DFT results

MgHg3O4 in Cmmm; DFT (LDA); volume of the unit cell 201.6 Å³; number of formula units Z 2; volume per atom 12.60 Å³
TiTaMn₄ in F4̄3m; DFT-r2SCAN; volume of the unit cell 325.9 Å³; number of atoms in the cell 24
Mo₃Co₂Si₃ in Pm; DFT-r2SCAN; volume of the unit cell 596.6 Å³; number of atoms in the cell 48
In₄TeSeS₂ in Cm; PBE+D3(BJ); volume of the unit cell (16 atoms) 472.8 Å³
Hf₃Ge₂SiN₈ in R3m; SevenNet-0 (machine-learned potential); volume of the unit cell (hexagonal axes) 482.8 Å³; number of atoms in the cell 42
C12H8AgN5O3 in C2; HSE06+D3; volume of the unit cell 650.1 Å³; number of formula units Z 2
SrNb₂O₆ in C2/c; r²SCAN+rVV10; volume of the unit cell (Z = 4) 458.6 Å³; volume per atom 12.74 Å³
DyAlO₃ perovskite; r²SCAN+rVV10; volume of the unit cell (20 atoms) 201.2 Å³
ZnAl₂GeN₄ in Pc; DFT-r2SCAN; volume of the unit cell (16 atoms) 173.8 Å³
rock-salt GaSb; SevenNet-0 (machine-learned potential); volume of the unit cell (8 atoms) 194.6 Å³
Ti₄TaIr₃ in I4/mmm; DFT-PBEsol; volume of the unit cell 238.7 Å³; number of atoms in the cell 16
Cr₂F₅ in C2/c; DFT-r2SCAN; volume of the unit cell (Z = 4) 356.4 Å³; volume per atom 12.73 Å³
La₂NiN₂ in I4/mmm; TM; volume of the unit cell (Z = 2) 167.6 Å³; volume per atom 16.76 Å³
Mo₂RuNi in Pmm2; PET-OMat-S (machine-learned potential); volume of the unit cell 56.05 Å³; number of formula units Z 1
BiTeS in C2/m; PET-OMAD-S (machine-learned potential); volume of the unit cell (Z = 4) 356.3 Å³; volume per atom 29.69 Å³
GaAlP₂ in R3m; GFN1-xTB (tight binding); volume of the unit cell (hexagonal axes, 24 atoms) 526.3 Å³
Y3Lu3Ta2O14 in C2; DFT-r2SCAN; volume of the unit cell (Z = 2) 575.3 Å³
RaYb2CoO5 in Immm; r²SCAN+U; volume of the unit cell 246.8 Å³; number of formula units Z 2
TiF₂ in Fm3̄m; CHGNet 0.3.0 (machine-learned potential); volume of the unit cell (12 atoms) 139.8 Å³
Sn₇Si in P4̄3m; r²SCAN+rVV10; volume of the unit cell (8 atoms) 262.9 Å³
LiSc₂SbTe₂ in P3̄m1; DFT-r2SCAN; volume of the unit cell (6 atoms) 155.8 Å³
Zr₃Ti₃Ta₂N₂ in Fmmm; DFT-PBEsol; volume of the unit cell 632.6 Å³; number of formula units Z 4
CuSeO4 in Cmcm; DFT-PBE; volume of the unit cell (Z = 4) 305.4 Å³; volume per atom 12.73 Å³
CsMgInF₆ in Imma; DFT-r2SCAN; volume of the unit cell (36 atoms) 605.5 Å³; volume per atom 16.82 Å³
Y₂Zn₂Pb in P4/mbm; DFT-HSE06; volume of the unit cell 235.2 Å³; number of atoms in the cell 10; volume per atom 23.52 Å³
WMoS3Se in P3m1; GFN1-xTB (tight binding); volume of the unit cell 212.8 Å³; number of formula units Z 2
Ti₃Zn in Pmm2; DFT-PBEsol; volume of the unit cell 63.17 Å³; number of formula units Z 1
Rb₂InBr₅ in P4/mmm; DFT-HSE06; volume of the unit cell (Z = 1) 322.9 Å³; volume per atom 40.36 Å³
orthorhombic BeSiN₂ in Pna2₁; optB86b-vdW; volume of the unit cell 134.9 Å³; number of atoms in the cell 16
InGaN₂ in Pna2₁; DFT-PBEsol; volume of the unit cell 212.6 Å³; number of formula units Z 4
La₄Mg₃O₉ in Cc; DFT-r2SCAN; volume of the unit cell 917.1 Å³; number of atoms in the cell 64
Pd3In4 in C2/m; DFT-PBEsol; volume of the unit cell (14 atoms) 289.2 Å³